Calculated properties

## Hf3Se2 (space group I4/mmm, No. 139), nanosheet, 2 layers thick
rVV10 results
energy of cleavage: 0.6 J m-2

## AsP (space group P2_1/m, No. 11), nanosheet, 4 layers thick
r2SCAN+D3(BJ) results
energy of cleavage: 0.3 J m-2

## Ag2HfCl6 (space group P-31m, No. 162), nanosheet, 4 layers thick
r2SCAN+rVV10 results
energy of cleavage: 0.2 J m-2

## ordered MoSe1.8Te0.2 (space group Cm, No. 8), nanosheet, 2 layers thick
MACE-MPA-0+D3(BJ) (machine-learned potential) results
energy of cleavage: 0.5 J m-2

## TaSnS4 (space group C2/m, No. 12), nanosheet, 2 layers thick
rVV10 results
energy of cleavage: 0.4 J m-2

## Zr3S3Se2Te (space group Cm, No. 8), nanosheet, 1L
r2SCAN+D3(BJ) results
energy of cleavage: 0.3 J m-2

## CrMnSe4 (space group P2/m), sheet, 1 layer
r2SCAN+rVV10 results
energy of cleavage: 0.4 J m-2

## ScOI (space group C2/m, No. 12), nanosheet, 1L
rVV10 results
energy of cleavage: 0.3 J m-2

## MgI2 (space group P3m1, No. 156), nanosheet, 4 layers thick
r2SCAN+D3(BJ) results
energy of cleavage: 0.2 J m-2

## RhPoBr (space group C2/m, No. 12), nanosheet, 2 layers thick
optB88-vdW results
energy of cleavage: 0.4 J m-2

## Bi3Se4 (space group R-3m), sheet, 2 layers
r2SCAN+D3(BJ) results
energy of cleavage: 0.3 J m-2

## Hf3S2SeTe3 (space group R3, No. 146), nanosheet, 2 layers thick
rVV10 results
energy of cleavage: 0.4 J m-2